{"formula": "ZnP2S6", "sg": "C2/c", "case": "Zn_i defect, in the growth that favours it most", "xc": "r2SCAN with HSE06 band edges", "remark": "further charges may be stable", "formation energy at the VBM for charge state +2 [eV]": -0.93, "formation energy at the VBM for charge state +1 [eV]": 0.79, "formation energy at the VBM for charge state 0 [eV]": 2.20}
{"formula": "intermetallic NbRh4Pt4", "sg": "I4/mmm", "xc": "r2SCAN meta-GGA", "E_f [eV/atom]": -0.38}
{"formula": "Sc4SbTeSe2", "sg": "P2/m", "xc": "r2SCAN meta-GGA", "density of states at the Fermi level with spin-orbit coupling [per eV per atom]": 0.53}
{"formula": "intermetallic Mg6PtIn2", "sg": "P31m", "case": "Ga_In defect, 1 in 12", "xc": "rev-vdW-DF2", "density of states within about 0.4 eV of the Fermi energy [states/eV per atom]": 0.347}
{"formula": "C10H8Cl2N2OPb", "sg": "C2", "xc": "r2SCAN+rVV10", "calculated energy band gap [eV]": 2.41}
{"formula": "Cs2NbBr6", "sg": "C2/m", "case": "on the lattice of Tl2NbBr6", "xc": "r2SCAN meta-GGA", "density of states within about 0.2 eV of the Fermi energy [states/eV per atom]": 1.067}
{"formula": "Ni7SiAl8", "sg": "Cmmm", "case": "middle pair", "xc": "PBEsol+DMFT", "largest lasting magnetic moment of any d shell in the paramagnetic regime [Bohr magnetons]": 0.039, "max. d-shell μ_inst [Bohr magnetons]": 0.942}
{"formula": "GaGeO3", "sg": "P-31m", "case": "V_O defect", "xc": "r2SCAN with HSE06 band edges", "zero-phonon line for electron capture in charge state +1 [eV]": 2.29, "lattice relaxation energy for electron capture by the +1 charge state [eV]": 1.08, "mean phonon energy of the q → q − 1 electron-capture transition with q = +1 [meV]": 49, "HR factor S, lower limit (e⁻ capture, charge state +1)": 21.8, "classical electron capture barrier for charge state +1 [eV]": 0.34, "luminescence band maximum for radiative capture of an electron by the defect with charge +1 [eV]": 1.21}
{"formula": "Ba2SrNP", "sg": "P4/mmm", "xc": "DFT-LDA", "frequency of the lowest Γ-point optical mode (negative values denote imaginary frequencies) [cm^-1]": -126.2}
{"formula": "rock salt TaC", "sg": "Fm-3m", "xc": "r2SCAN+rVV10", "G-modulus [GPa]": 236, "Young's modulus of elasticity [GPa]": 576, "experimental value": "shear modulus = 220 GPa (B1, 300 K), Young's modulus = 560 GPa"}
{"formula": "strontium nickel gallium germanide Sr2Ni3GaGe4", "sg": "P-4m2", "xc": "r2SCAN meta-GGA", "plasma frequency [eV]": 4.57, "√⟨v_F²⟩ [×10⁵ m/s]": 5.91, "interconnect figure of merit ρλ [×10⁻¹⁶ Ω m²]": 14.3, "minimum plasma energy ħω_p [eV]": 3.32, "highest plasma frequency ω_p in any direction [eV]": 5.08, "figure of merit ρλ along the optimal transport axis [×10⁻¹⁶ Ω m²]": 11.7}
{"formula": "(1 0 0)-oriented intermetallic Rh3Ga4 surface", "sg": "P4/mmm", "xc": "r2SCAN+rVV10", "surface energy per unit area [J m⁻²]": 1.50}
{"formula": "Ti3NiPd3As4", "sg": "Pm", "xc": "r2SCAN meta-GGA", "E_f [eV/atom]": -0.74}
{"formula": "intermetallic La4MgIn2", "sg": "R-3m", "xc": "r2SCAN meta-GGA", "largest sphere-integrated spin magnetisation [Bohr magnetons]": 0.27}
{"formula": "cerium thorium sulfide CeThS4", "sg": "P4/mmm", "xc": "r2SCAN meta-GGA", "sulfur 3p occupation number per atom": 4.5, "centroid of the occupied S 3p PDOS (E_VBM = 0) [eV]": -1.90}
{"formula": "Pb4Po3Te", "sg": "Pm-3m", "xc": "mBEEF", "E_f [eV/atom]": -0.30}
{"formula": "CrTa2O5N", "sg": "C2/m", "xc": "HSE06 hybrid DFT", "highest Cr on-site moment magnitude within atom-centered spheres [Bohr magnetons]": 2.48}
{"formula": "C4H8N2O2Se", "sg": "P-1", "case": "-1% biaxial strain in the (010) plane", "xc": "HSE06+D3", "calculated E_g (direct) [eV]": 3.549, "average of the two in-plane principal stresses (tension taken as positive) [GPa]": -0.197}
{"formula": "intermetallic MgPt4", "sg": "Imma", "xc": "r2SCAN meta-GGA", "mean Bader effective charge Q_B of Mg [e]": 1.67, "mean Bader effective charge Q_B of Pt [e]": -0.42}
{"formula": "K4Na2PBi", "sg": "P-6m2", "xc": "DFT (PBEsol)", "E_f [eV/atom]": -0.32}
{"formula": "CaGa2Sb2O7", "sg": "R32", "xc": "HSE06 hybrid DFT", "N_v*K* (electrons, HSE06)": 7.3, "minimum eigenvalue of the electron effective mass tensor at the HSE06 level [m0]": 0.60, "min[E_CB2(k) − E_CB1(k)] for k near the CBM (HSE06) [eV]": 1.23, "assured N_v*K* for electrons (HSE06)": 7.3, "assured conduction-band density of states effective mass at the HSE06 level [m0]": 3.40, "smallest HSE06 direct gap between the first and second conduction bands near the band edge (up to 5 eV) [eV]": 1.23}
{"formula": "barium yttrium osmium oxide BaYOsO6", "sg": "P312", "xc": "r2SCAN meta-GGA", "calculated minimum direct energy gap [eV]": 0.24, "calculated band gap with SOC [eV]": 0.07}
{"formula": "rubidium praseodymium selenide RbPrSe4", "sg": "P4/nbm", "xc": "r2SCAN+rVV10", "G-modulus [GPa]": 21, "Young's modulus of elasticity [GPa]": 54}
{"formula": "molybdenum oxide MoO3", "sg": "Pna2_1", "case": "electrons", "xc": "r2SCAN + spin-orbit coupling", "peak relaxation-time-normalized power factor at 300 K [×10¹⁰ W/(m K² s)]": 20, "peak relaxation-time-normalized power factor at 600 K [×10¹⁰ W/(m K² s)]": 47, "peak relaxation-time-normalized power factor at 900 K [×10¹⁰ W/(m K² s)]": 69}